crystal	symmetry	system	functional	remark	result
Ba$_7$Nb(BO$_3$)$_6$	R-3	-	DFT (r2SCAN)	-	distance between the nearest boron and oxygen atoms 1.37 Å; distance between the nearest niobium and oxygen atoms 2.07 Å; distance between the nearest barium and oxygen atoms 2.62 Å
TaGeW$_2$Si$_2$	Amm2	under 10 GPa	HSEsol	-	average volume per atom 14 A^3/atom
TaSeO$_5$	P1	free holes	r2SCAN + SOC	The holes are so heavy that they may hop rather than move in bands, which the calculation assumes	S at carrier concentration 1e+18 cm⁻³ and T = 300 K 739 μV K⁻¹; S at carrier concentration 1e+19 cm⁻³ and T = 300 K 540 μV K⁻¹; S at carrier concentration 1e+20 cm⁻³ and T = 300 K 343 μV K⁻¹; S at carrier concentration 1e+21 cm⁻³ and T = 300 K 148 μV K⁻¹
NiZnAl$_4$	I4$_1$/amd	-	DFT (r2SCAN)	-	zz component of the Ni electric-field-gradient tensor in its principal axis system -0.36 ×10²¹ V/m²; η$_Q$(Ni) 0.00; absolute value of the nuclear quadrupole coupling constant of nickel 1.43 MHz; frequency of the uppermost Ni NQR line 0.713 MHz; zz component of the Zn electric-field-gradient tensor in its principal axis system 1.18 ×10²¹ V/m²; η$_Q$(Zn) 0.00
Sr$_3$In$_2$Sn$_4$	C2/m	-	DFT (r2SCAN)	-	unscreened Drude plasma frequency ħω_p 2.83 eV; minimum unscreened plasma energy over polarizations 1.98 eV; energy of the lowest plasmon mode 11.36 eV; solar absorptance α$_s$ (opaque) 54 %; daylight transmittance of a 10 nm film 25 %; width of the hyperbolic frequency range 0.00 eV
ScTaNb$_2$C$_4$	P2/m	-	DFT (r2SCAN)	-	interband contribution to ε$_2$ at 0.5 eV 63; interband contribution to ε$_2$ at 0.75 eV 20; interband contribution to ε$_2$ at 1 eV 12; interband contribution to ε$_2$ at 1.25 eV 9.2; interband contribution to ε$_2$ at 1.5 eV 7.6; interband contribution to ε$_2$ at 2 eV 7.6
InSn2Se4	I-42d	-	r2SCAN+rVV10	without LO-TO splitting	highest phonon wavenumber at q = 0 (without LO–TO splitting) 205 1/cm
Rb$_2$NaRhCl$_6$	P-3m1	-	r2SCAN+rVV10	-	1D u$_{rms}$(Rb) at 298 K 0.180 Å; 1D u$_{rms}$(Na) at 298 K 0.166 Å; 1D u$_{rms}$(Rh) at 298 K 0.130 Å; 1D u$_{rms}$(Cl) at 298 K 0.158 Å
Rb2Pu2Br7	Cmmm	-	r2SCAN+U	-	magnetic polarization J 0.31 T; spin polarization P at the Fermi energy 100 %
BiMg$_2$VO$_6$	Cmcm	-	GW (G₀W₀@r2SCAN)	-	calculated bandgap 5.4 eV
LuRh$_3$C	Pm-3m	-	r2SCAN + SOC	The undoped crystal's own electrons and holes change the coefficient by 10 μV/K or more up to 10²⁰ per cm³ at 300 K, up to 10²¹ at 600 K and up to 10²¹ at 900 K, and the second set's often at heavier doping and lower temperature too. Those values, of which some even have their sign reversed, hang on the overlap, and on giving electrons and holes the same relaxation time. r2SCAN can close a real gap. HSE06 gives these bands no gap	intrinsic thermopower at 300 K -11 μV K⁻¹; intrinsic thermopower at 600 K 1 μV K⁻¹; intrinsic thermopower at 900 K 14 μV K⁻¹
KAsS2	P-3m1	-	hybrid DFT (HSE06)	-	absorption edge at α = 10 μm⁻¹ 2.478 eV; reflectance R at λ = 589 nm 31.17 %; optical constant n at 589 nm 3.528; imaginary refractive index (589 nm) 0.001; optical constant n at 193 nm 0.939; imaginary refractive index (193 nm) 2.410